monoclinic AlTe (aluminum monotelluride) (space group C2/m), at 300 K | r²SCAN+rVV10 | cubic-to-harmonic force ratio in percent at classical thermal displacements: 18 | Γ_4ph as a percentage of Γ_total for heat-carrying phonons: 9 | coherences' conductivity κC as a percentage of total lattice thermal conductivity: 1
Be2SiO4 (space group R-3), at 300 K | DFT (r2SCAN) | cubic-to-harmonic force ratio in percent at classical thermal displacements: 12 | Γ_4ph as a percentage of Γ_total for heat-carrying phonons: 2 | coherences' conductivity κC as a percentage of total lattice thermal conductivity: 1
δ-aluminum oxyhydroxide (space group Pmn21), at 300 K | DFT (r2SCAN) | cubic-to-harmonic force ratio in percent at classical thermal displacements: 13 | Γ_4ph as a percentage of Γ_total for heat-carrying phonons: 5 | coherences' conductivity κC as a percentage of total lattice thermal conductivity: 1
xenotime-type lutetium arsenate, at 300 K | DFT (r2SCAN) | cubic-to-harmonic force ratio in percent at classical thermal displacements: 14 | Γ_4ph as a percentage of Γ_total for heat-carrying phonons: 5 | coherences' conductivity κC as a percentage of total lattice thermal conductivity: 3